## AsCsF4 (P21)
r²SCAN results
percent change of axes for 1 percent of volume (a): 0.26
percent change of axes for 1 percent of volume (b): 0.38
percent change of axes for 1 percent of volume (c): 0.49

## N2OSi2 (Cmc21)
r²SCAN results
percent change of axes for 1 percent of volume (a): 0.26
percent change of axes for 1 percent of volume (b): 0.42
percent change of axes for 1 percent of volume (c): 0.32

## Cs3Ba4(CO3)3F5 (P63mc)
r²SCAN results
percent change of axes for 1 percent of volume (a): 0.38
percent change of axes for 1 percent of volume (c): 0.23

## BiSbTe3 (R3m)
r2SCAN+rVV10 results
percent change of axes for 1 percent of volume (a): 0.16
percent change of axes for 1 percent of volume (c): 0.67